PBEsol gives GaInO3 (space group R3c) a cell volume (hexagonal axes, 30 atoms) of 331.8 Å³. PBEsol predicts that Zn6SnO8 (space group Fm-3m) has a cell volume (60 atoms) of 637.4 Å³. r2SCAN gives La2Zr2N3 (space group C2/m) a cell volume of 247.7 Å³ and a number of atoms in the cell of 14. PBEsol predicts that PbTiO3 (space group P21/m) has a cell volume of 151.7 Å³ and a number of atoms in the cell of 10. HSE06 gives PdIrO4 (space group Cmmm) a cell volume (Z = 2) of 126.3 Å³ and a volume per atom of 10.52 Å³. r2SCAN+D3(BJ) gives Nb2S5 (space group C2/c) a cell volume (Z = 4) of 599.8 Å³ and a volume per atom of 21.42 Å³. r2SCAN predicts that TiSnO4 (space group P-421m) has a cell volume (Z = 4) of 270.0 Å³. GFN1-xTB (tight binding) predicts that Al3GaP2As2 (space group Pm) has a cell volume of 174.2 Å³, a number of atoms in the cell of 8 and a volume per atom of 21.78 Å³. GFN1-xTB (tight binding) gives fluorite-type nickel disilicide a cell volume (12 atoms) of 179.4 Å³. HSE06 predicts that MoCs2F5 (space group P4/mmm) (remark: not the ground state) has a cell volume (Z = 1) of 190.2 Å³. r2SCAN predicts that ZnPt9Y2 (space group P4/mmm) has a cell volume of 196.8 Å³ and a number of atoms in the cell of 12. r2SCAN+rVV10 gives BeZn3Te4 (space group P3m1) a cell volume of 213.8 Å³ and a number of atoms in the cell of 8.